{"compound": "MoWPt4Si6", "space_group": "Pm", "method": "r²SCAN", "cell volume per atom [Å³/atom]": 15}
{"compound": "TiV6Mo5", "space_group": "P3m1, trigonal", "method": "r²SCAN", "cell volume per atom [Å³/atom]": 15}
{"compound": "Re2C", "space_group": "P6_3/mmc, hexagonal", "method": "r²SCAN", "ΔH_f [eV per atom]": -0.1}
{"compound": "MgPbSSe", "space_group": "P-6m2, hexagonal", "system": "neutral Pb on the Se site (PbSe), 32 atoms per supercell, pure elements as reference", "method": "r²SCAN+rVV10", "remark": "doubtful", "formation energy [eV]": 3.5}
{"compound": "V2O5", "space_group": "C2/m", "system": "holes", "method": "r²SCAN with spin–orbit coupling", "thermopower at 900 K for a doping level of 1e+18 cm⁻³ [μV K⁻¹]": 840, "thermopower at 900 K for a doping level of 1e+19 cm⁻³ [μV K⁻¹]": 642, "thermopower at 900 K for a doping level of 1e+20 cm⁻³ [μV K⁻¹]": 443, "thermopower at 900 K for a doping level of 1e+21 cm⁻³ [μV K⁻¹]": 246}
{"compound": "Ba2Au4SnSb3", "space_group": "P-4m2, tetragonal", "method": "r²SCAN+rVV10", "λ at the reflectance dip [nm]": 690, "R_min at the reflectivity dip [%]": 46}
{"compound": "Pd6Pt2Ge", "space_group": "P-1", "method": "r²SCAN", "mean Bader atomic volume of palladium [Å^3]": 14.8, "mean Bader atomic volume of platinum [Å^3]": 16.6, "mean Bader atomic volume of germanium [Å^3]": 12.7}
{"compound": "hcp Ru", "system": "-0.75% uniaxial strain parallel to [11-20]", "method": "PBEsol+DMFT", "largest paramagnetic-state d-shell local moment at long times [Bohr magnetons]": 0.100, "maximum short-time (τ = 0) d-shell moment [Bohr magnetons]": 1.584, "quasiparticle mass enhancement": 1.184}
{"compound": "Ra2La4CuPtO10", "space_group": "Cmmm, orthorhombic", "method": "r²SCAN shifted to the HSE06 gap", "static index of refraction (electronic only)": 2.11, "ion-clamped dielectric constant": 4.47, "refractive index at a wavelength of 589 nm": 2.16, "long-wavelength refractive-index anisotropy": 0.031, "double refraction for 589 nm light": 0.039, "Abbe value": 30}
{"compound": "Ta3Nb4W2", "space_group": "C2/m", "method": "r²SCAN", "ρλ product along the least favorable axis [×10⁻¹⁶ Ω m²]": 7.94}
{"compound": "Sr5Bi2O2", "space_group": "P4/mmm, tetragonal", "method": "r²SCAN+rVV10", "phonon free energy F_ph(50 K) [meV/atom]": 26, "phonon free energy F_ph(100 K) [meV/atom]": 20, "phonon free energy F_ph(200 K) [meV/atom]": -5, "phonon free energy F_ph(298 K) [meV/atom]": -41, "phonon free energy F_ph(600 K) [meV/atom]": -194, "phonon free energy F_ph(1000 K) [meV/atom]": -456}
{"compound": "Cd2GeSiP4", "space_group": "I-4, tetragonal", "method": "SCAN+rVV10", "remark": "doubtful: it includes the strain energy of another functional's geometry", "ΔH_f [eV per atom]": -0.2}
{"compound": "Rb2Mg5As4", "space_group": "Cmcm, orthorhombic", "system": "substitutional Li impurity at the Mg site (LiMg), 4c site at fractional coordinates (0, 0.01, 0.25), growth optimized for forming this defect", "method": "r²SCAN+rVV10 with HSE06 band edges", "remark": "further charges may be stable", "defect formation energy at the valence band maximum (q = 0) [eV]": 0.78, "defect formation energy at the valence band maximum (q = -1) [eV]": 1.32}
{"compound": "Sr3Ca3Zn4", "space_group": "Amm2", "method": "r²SCAN", "plasma energy [eV]": 3.21, "square root of the mean-square Fermi velocity [×10⁵ m/s]": 3.76, "resistivity–mean free path product (ρλ) [×10⁻¹⁶ Ω m²]": 19.3, "smallest intraband plasma frequency [eV]": 3.04, "ω_p,max [eV]": 3.52, "product of bulk resistivity and mean free path (ρ_0λ) along the optimal axis [×10⁻¹⁶ Ω m²]": 16.8}
{"compound": "hexagonal La2O3", "space_group": "P-3m1", "method": "revPBE", "G (polycrystalline average) [GPa]": 31.8, "isotropic modulus of elasticity E [GPa]": 86.8, "aggregate Poisson's ratio": 0.365, "c11 [GPa]": 186, "c12 [GPa]": 110, "c13 [GPa]": 72.3}
{"compound": "GdAgP4O12", "space_group": "P2_1/c, monoclinic", "method": "r²SCAN", "μ_0M_s [T]": 0.35}